Ti2O2N [Pmmn]
functional: r²SCAN
ratio of the second-largest to the largest principal plasma energy: 0.97
total solar absorptance of a smooth, flat surface: 62 %
luminous transmittance in daylight (200 nm film): 2 %
LSPR quality factor −ε′/ε″ (λ = 555 nm): 0.00
reflectivity at 555 nm: 20 %
difference in %R between polarizations (λ = 555 nm): 17 points

copper tin antimonide (CuSn2Sb3) [R3m]
functional: r2SCAN+rVV10
ratio of the second-largest to the largest principal plasma energy: 0.83
total solar absorptance of a smooth, flat surface: 13 %
luminous transmittance in daylight (10 nm film): 23 %
LSPR quality factor −ε′/ε″ (λ = 1064 nm): 1.60
reflectivity at 1064 nm: 90 %
difference in %R between polarizations (λ = 1064 nm): 5 points

Si3C13 [P2]
functional: r2SCAN+rVV10
ratio of the second-largest to the largest principal plasma energy: 0.65
total solar absorptance of a smooth, flat surface: 72 %
luminous transmittance in daylight (10 nm film): 60 %
LSPR quality factor −ε′/ε″ (λ = 1064 nm): 0.00
reflectivity at 1064 nm: 23 %
difference in %R between polarizations (λ = 1064 nm): 26 points

Pu2C3-type La2C3
functional: r²SCAN
ratio of the second-largest to the largest principal plasma energy: 1
total solar absorptance of a smooth, flat surface: 47 %
luminous transmittance in daylight (10 nm film): 52 %
LSPR quality factor −ε′/ε″ (λ = 633 nm): 0.43
reflectivity at 633 nm: 45 %
difference in %R between polarizations (λ = 633 nm): 0 points

Y3Ge7 [Cmmm]
functional: r²SCAN
ratio of the second-largest to the largest principal plasma energy: 0.87
total solar absorptance of a smooth, flat surface: 33 %
luminous transmittance in daylight (10 nm film): 18 %
LSPR quality factor −ε′/ε″ (λ = 633 nm): 0.30
reflectivity at 633 nm: 65 %
difference in %R between polarizations (λ = 633 nm): 14 points

Mg3Ag6Zn [P21/m]
functional: r²SCAN
ratio of the second-largest to the largest principal plasma energy: 0.91
total solar absorptance of a smooth, flat surface: 17 %
luminous transmittance in daylight (200 nm film): 0.00 %
LSPR quality factor −ε′/ε″ (λ = 555 nm): 1.13
reflectivity at 555 nm: 69 %
difference in %R between polarizations (λ = 555 nm): 5 points

intermetallic WMo3 [Fm-3m]
functional: r²SCAN
ratio of the second-largest to the largest principal plasma energy: 1
total solar absorptance of a smooth, flat surface: 35 %
luminous transmittance in daylight (200 nm film): 0.00 %
LSPR quality factor −ε′/ε″ (λ = 555 nm): 0.00
reflectivity at 555 nm: 56 %
difference in %R between polarizations (λ = 555 nm): 0 points

Sc2Pt4GaGe [P4/mmm]
functional: r²SCAN
ratio of the second-largest to the largest principal plasma energy: 0.97
total solar absorptance of a smooth, flat surface: 38 %
luminous transmittance in daylight (10 nm film): 24 %
LSPR quality factor −ε′/ε″ (λ = 633 nm): 0.10
reflectivity at 633 nm: 58 %
difference in %R between polarizations (λ = 633 nm): 31 points

scandium indium oxide (Sc3InO2) [Pmmn]
functional: r²SCAN
ratio of the second-largest to the largest principal plasma energy: 0.54
total solar absorptance of a smooth, flat surface: 52 %
luminous transmittance in daylight (10 nm film): 25 %
LSPR quality factor −ε′/ε″ (λ = 633 nm): 0.00
reflectivity at 633 nm: 46 %
difference in %R between polarizations (λ = 633 nm): 5 points

La3TeS2 [P-3m1]
functional: r2SCAN+rVV10
ratio of the second-largest to the largest principal plasma energy: 1
total solar absorptance of a smooth, flat surface: 46 %